Computed values

1. Nb4O5(101) [P42/nmc]/AlInN2(110) [Pmc21] [wurtzite (10-10)] junction: r²SCAN+rVV10 closest atomic contact across the interface 1.84 Å, dipole-induced potential shift at the interface -0.36 eV